Calculated properties

Crystal & Space group & System & Method & Remark & Result \\
\hline
La4Sb2O & I4/mmm & 121Sb Mössbauer effect & r2SCAN+rVV10 & - & δ_IS (Sb, rel. to InSb) 1.52 mm/s; e²qQ for Sb 1.59 mm/s; V_zz(Sb) -3.62 ×10²¹ V/m²; η_Q(Sb) 0.00 \\
ordered Hg0.2Cd0.8S & R3m & - & r2SCAN and r2SCAN+rVV10 & signs depend on the cell's orientation & 22 component of the linear electro-optic tensor r 5.67 pm/V; 33 component of the linear electro-optic tensor r -4.69 pm/V; 13 component of the linear electro-optic tensor r 3.16 pm/V; 51 component of the linear electro-optic tensor r 3.09 pm/V \\
Sn4MgSeTe4 & I4mm & - & PET-OMat-S (machine-learned potential) & - & lowest optical-branch frequency at the BZ center (negative for an imaginary mode) -59.10 cm^-1 \\
Cu2La2GeSi & P4mm & - & PBEsol & - & ρλ figure of merit for basal-plane transport 20.42 10⁻¹⁶ Ω m²; ρ_0λ along c 54.68 10⁻¹⁶ Ω m²; Poisson's ratio (Hill) 0.270; longitudinal wave velocity of the polycrystalline aggregate 4.094 km s⁻¹; polycrystalline shear wave velocity 2.297 km s⁻¹; θ_D^el 277.6 K \\